First-principles data

At the r2SCAN+rVV10 with HSE06 band edges level, N replacing Se in ordered ZnTe₀.₂₅Se₀.₇₅ (space group R3m) (site 3a: 0 0 0.06) shows a transition level ε(0/−) measured from the VBM of 0.08 eV and a transition level ε(0/−) measured down from the CBM of 1.44 eV.
According to PBEsol, Sc3ZnO (space group Pm-3m) has a wavenumber of the lowest-lying optical phonon at the Brillouin zone centre (negative if imaginary) of 142.9 cm-1, a λ_ep of 0.187 and an electron mean free path at room temperature of 10.07 nm.